Calculated properties

1. monoclinic MnNaCl5 (#15): r2SCAN+U+rVV10 magnetic moment per formula unit 3.00 μB